{"compound": "rhombohedral TaSi2N4", "space_group": "R3m", "method": "r2SCAN", "energy of formation [eV per atom]": -1.19}
{"compound": "rhombohedral KBiZn2Cl8", "space_group": "R-3", "method": "r²SCAN+rVV10", "field gradient Vzz (K) [×10²¹ V/m²]": 0.53, "field gradient's asymmetry (K)": 0.00, "quadrupole coupling size (K) [MHz]": 0.775, "highest NQR line (K) [MHz]": 0.388, "field gradient Vzz (Bi) [×10²¹ V/m²]": -1.20, "field gradient's asymmetry (Bi)": 0.00}